DFT results

We ran r²SCAN on the (311) surface plane of Mo4Fe3Si5 (molybdenum iron silicide) (space group Amm2) and found that its surface energy is 2.19 J/m².

When Ni3Zr8IrN8Se8 (0001) (space group R-3m) is calculated with r²SCAN, the surface energy is 0.88 J/m².